With DFT-r2SCAN, we obtain for VZn6 (space group Fm-3m) a net spin moment of 0.2 μ_B/atom.

Calculations on La2O6SrZr (space group R3) with r2SCAN shifted to the HSE06 gap yield a RI (long-wavelength limit) of 1.96, an electronic contribution to the dielectric constant of 3.85, a refractive index at a wavelength of 589 nm of 2.00, a birefringence in the long-wavelength limit of 0.041, a refractive-index anisotropy at 589 nm of 0.043 and an Abbe number (ν_d) of 39.